Computed values

| Crystal | Symmetry | System | Theory | Remark | Result |
|---|---|---|---|---|---|
| ceria (CeO2) | Fm-3m | F on O's site | DD-RSH-CAM | further charges may be stable | emission FWHM at 300 K for hole capture in charge state 0 0.66 eV |
| BaPtBi2 | Cmmm | - | r²SCAN+rVV10 | - | absorptive part of the interband relative permittivity at 3 eV 11; absorptive part of the interband relative permittivity at 5 eV 8.6 |
| AgIn$_{3}$Sn | Fmmm | - | r2SCAN meta-GGA | - | ρλ along the worst axis 18.6 ×10⁻¹⁶ Ω m² |
| Sc$_{4}$RuPt$_{2}$ | R$\bar{3}$m | - | r2SCAN meta-GGA | - | volume-normalized absorption cross section of a small nanosphere in water (400–700 nm) 19 μm²/μm³; volume-normalized absorption cross section of a small nanosphere in water (700–1350 nm) 4.4 μm²/μm³ |
| WFe$_{5}$ | P4/mmm | - | r2SCAN meta-GGA | - | density of states at the Fermi level 0.68 per eV per atom |
| F$\bar{4}$3m GaP(110)/Pnna BiTaO$_{4}$(010) | - | - | r²SCAN+rVV10 | - | W$_{sep}$ 0.457 J/m²; minimum distance across the interface d$_{min}$ 1.88 Å; interface dipole Δ 1.83 eV |
| Y$_{10}$RuCd$_{3}$ | P6$_{3}$/mmc | - | r2SCAN meta-GGA | - | EFG V$_{zz}$ (Ru) 11.3 ×10²¹ V/m²; Ru quadrupolar asymmetry parameter η$_{Q}$ 0.00; modulus of the ruthenium nuclear quadrupole coupling e²Qq/h 126 MHz; highest Ru NQR frequency 37.8 MHz; EFG V$_{zz}$ (Cd) 5.21 ×10²¹ V/m²; Cd quadrupolar asymmetry parameter η$_{Q}$ 0.85 |
| CaNi2GeSi | P4/nmm | - | r²SCAN+rVV10 | - | heat of formation -0.6 eV atom⁻¹ |